First-principles data

- CaCoSi₂O₆ in C2/c: r²SCAN+U magnitude of CQ(Co) 104 MHz, frequency of the uppermost Co NQR line 22.0 MHz, Vzz(Si) -4.52 ×10²¹ V/m², Si quadrupolar asymmetry parameter ηQ 0.49
- TiIrAu in Cmcm: r²SCAN mean net atomic charge of Ti from Bader analysis 1.56 e, mean net atomic charge of Ir from Bader analysis -1.16 e, mean net atomic charge of Au from Bader analysis -0.40 e
- Ag₃(SeO₄)F in P4̄3m: r²SCAN (remark: signs depend on the cell's orientation) r41 (electronic contribution) 2.31 pm/V
- Na₂CrCl₄ in P2₁/c: r²SCAN+U and HSE06 frequency of the most intense IR-active phonon 276 cm^-1, integrated intensity of the strongest infrared absorption band 178 km/mol, infrared intensity sum 937 km/mol, highest polar LO phonon frequency 338 cm^-1
- β-AgBiSe₂, p-type conduction: r²SCAN + spin-orbit coupling (remark: The undoped crystal's own electrons and holes change the coefficient by 10 μV/K or more up to 10¹⁸ per cm³ at 300 K, up to 10¹⁹ at 600 K and up to 10²⁰ at 900 K, and the second set's often at heavier doping and lower temperature too. Those values hang on the gap, and on giving electrons and holes the same relaxation time. r2SCAN usually makes a gap too narrow. HSE06 gives these bands a gap of 0.38 eV) Seebeck coefficient (1e+18 cm⁻³ doping, 900 K) 124 uV/K, Seebeck coefficient (1e+19 cm⁻³ doping, 900 K) 162 uV/K, Seebeck coefficient (1e+20 cm⁻³ doping, 900 K) 286 uV/K, Seebeck coefficient (1e+21 cm⁻³ doping, 900 K) 149 uV/K
- Ba₂Cu₃InGe₄ in P4̄m2: r²SCAN incompressibility 66 GPa
- BaIn₂ in Imma: r²SCAN+SOC volume per atom 32.5 Å^3/atom
- AgMg₂NiFe₂O₄(BO₃)₂ in Pbam: r²SCAN+U maximum magnetic moment on an individual atom 3.99 μB, saturation magnetization 0.00 T, energetic preference for ferromagnetism over the lowest-lying alternative ordering -46 meV per magnetic atom
- ZnPb₃S₃Se in R3m, at the lattice parameters of SnPb₃S₃Se: PBEsol lowest Γ-point phonon frequency excluding acoustic modes (imaginary reported as negative) -44.96 cm^-1
- Ca₃Mg₄Rh₄ in Immm: r²SCAN Ca 3d contribution to N(EF) in states per eV per Ca atom 0.23, Rh 4d contribution to N(EF) in states per eV per Rh atom 0.43
- Y₆GeTe₅ in C2/m: r²SCAN+rVV10 reflectance dip wavelength 700 nm, reflectivity at the dip 15 %
- Tl₂PuCl₆ in C2/m: r²SCAN+U minimum plutonium–chlorine bond distance d_min 2.59 Å, minimum thallium–chlorine bond distance d_min 3.24 Å
- CuIn₂S₄ in Fd3̄m: r²SCAN Fermi-level density of states 0.63 per eV per atom
- Ag₂ZnSiSe₃S in Cm: HSE06 volume per atom 23.5 Å^3/atom
- AuSb in Cmcm: PBEsol volume per atom 24.3 Å^3/atom
- Au₄SnBi₂Sb in I4/mmm: r²SCAN+rVV10 interband contribution to ε2 at 3 eV 6.3, interband contribution to ε2 at 5 eV 3.2